{"compound": "TiAl3-type VPt₃", "method": "DFT-r2SCAN", "crystal elongation from the Wulff construction": 1, "equilibrium morphology flatness": 1.1, "area-weighted mean surface energy from the Wulff construction [J m⁻²]": 2.02, "formation energy ΔE_f for a 5 nm crystallite [eV atom⁻¹]": -0.280, "ECS sphericity": 0.93, "relative area of the {001} form in the equilibrium morphology [%]": 8.8}
{"compound": "Sc-Pt compound ScPt₅", "space_group": "Cmmm", "method": "DFT-r2SCAN", "interband ε_2 at 3 eV": 16, "interband ε_2 at 5 eV": 8.9}